DFT results

Formula	Symmetry	Functional	Result
hexagonal AlRuHf₄C₂	P6̄m2, #187	r²SCAN+SOC	conventional cell volume (Z = 1) 126.4 Å³
tetragonal Ac₂ZnO₄	I4/mmm, #139	r²SCAN	unit cell volume 208.7 Å³; number of atoms in the cell 14; volume per atom 14.91 Å³